Simulation summary

Q: What does r2SCAN meta-GGA give for Ga1 La1 N1 (space group Cmcm, #63)?
A: The energy above the ground-state hull is 76 meV atom⁻¹, the atomization energy per atom is 4.96 eV atom⁻¹, the density of states at the Fermi level is 0.23 per eV per atom, the band-structure Sommerfeld coefficient γ$_{band}$ is 1.59 mJ/(mol K²) and the mass per unit volume is 6.75 g/cm^3.

Task: estimate the r2SCAN meta-GGA result for La1 P1 Pt1 (space group I4$_{1}$md, #109).
Answer: energy above the ground-state hull 0.0 meV atom⁻¹, atomization energy per atom 5.88 eV atom⁻¹, density of states at the Fermi level 0.41 per eV per atom, band-structure Sommerfeld coefficient γ$_{band}$ 2.88 mJ/(mol K²), mass per unit volume 9.52 g/cm^3 and formation enthalpy with spin-orbit coupling -1.536 eV atom⁻¹

Q: What does r²SCAN+rVV10 give for amorphous B59H27N14 at 2.428 g/cm³ (remark: a learned potential made the glass; the glass is under strong stress; the alloy has partly unmixed)?
A: The vibrational entropy (300 K) is 0.629 k_B per atom and the vibrational zero-point energy is 183 meV atom⁻¹.

Task: estimate the r2SCAN meta-GGA result for As1 Sc5 Se4 (space group Immm, #71).
Answer: energy above the ground-state hull 20 meV atom⁻¹, atomization energy per atom 5.10 eV atom⁻¹, density of states at the Fermi level 0.54 per eV per atom, band-structure Sommerfeld coefficient γ$_{band}$ 12.8 mJ/(mol K²) and mass per unit volume 5.01 g/cm^3